DFT results

At the r2SCAN+rVV10 level, platinum silicide (100) [Pnma] on 4H silicon carbide (0001)A shows a minimum interfacial distance of 1.86 Å and a dipole-induced potential shift at the interface of 1.26 eV. At the r2SCAN+rVV10 level, CuInHfTe₃ (space group Pnma, orthorhombic) shows a dNN(Cu–Te) of 2.63 Å, a dNN(Hf–Te) of 2.79 Å and a dNN(In–Te) of 3.29 Å. At the r2SCAN+rVV10 level, CdBeTe2 (space group I-42d) shows a Cd 4d electron count per atom (filled states) of 10, a Cd 4d-band center vs. VBM (occupied states) of -8.40 eV, a Te 5s electron count per atom (filled states) of 1.6, a Te 5s-band center vs. VBM (occupied states) of -11.02 eV, a Te 5p electron count per atom (filled states) of 4.6 and a Te 5p-band center vs. VBM (occupied states) of -2.36 eV. According to r²SCAN, La₆InGa₂ (space group Immm, orthorhombic) has a ħω_p of 1.12 eV, an rms band velocity at the Fermi level of 1.36 ×10⁵ m/s, a λ × ρ0 of 58.9 ×10⁻¹⁶ Ω m², a minimum plasma energy ħω_p of 1.04 eV, a highest plasma frequency ωp in any direction of 1.23 eV and a ρ0λ along the best axis of 51.6 ×10⁻¹⁶ Ω m². According to r2SCAN+rVV10, the (112) surface of (C2H6)(CH4)(HCl)2(PCl2F) (space group P1) has a surface energy of 0.1 J m-2. At the r²SCAN level, Dy3Pt5Ga6 (space group Pmmn) (remark: 4f moments left out) shows a magnetic moment per atom of 0.0 μ_B/atom. According to r2SCAN+rVV10, Th₇Te₁₂ (space group P6̄, hexagonal) has a Fermi-level DOS including spin-orbit effects of 0.28 per eV per atom. According to r²SCAN, HoIrIn (space group P6̄2m, hexagonal) has a Fermi-level DOS including spin-orbit effects of 0.60 per eV per atom. According to r2SCAN with HSE06 band edges, Se on the S site in marcasite FeS₂ (space group Pnnm, orthorhombic) (under the most favorable growth conditions for the defect) has a formation energy with the Fermi level at midgap of 0.25 eV. At the HSE06 with spin–orbit coupling level, valence-band holes in cubic Sr₂CaWO₆ shows a thermopower S with 1e+18 carriers/cm³ at 300 K of 740 uV/K, a thermopower S with 1e+19 carriers/cm³ at 300 K of 542 uV/K, a thermopower S with 1e+20 carriers/cm³ at 300 K of 345 uV/K and a thermopower S with 1e+21 carriers/cm³ at 300 K of 162 uV/K. According to r2SCAN+U shifted to the HSE06 gap, MgZnNiF6 (space group P-31c) has a static refractive index n(0) of 1.49, an electronic part of the relative permittivity (εel) of 2.23, an index of refraction at 589 nm of 1.50, an optical birefringence (λ → ∞) of 0.019, a birefringence at 589 nm of 0.019 and an Abbe no. of 83. At the r²SCAN level, Sc3Cu2Ge4 (space group C2/m) shows a Sc 3d projected DOS at the Fermi level (states/eV per Sc atom) of 0.49, a Cu 3d projected DOS at the Fermi level (states/eV per Cu atom) of 0.074, a Ge 4s projected DOS at the Fermi level (states/eV per Ge atom) of 0.013 and a Ge 4p projected DOS at the Fermi level (states/eV per Ge atom) of 0.17.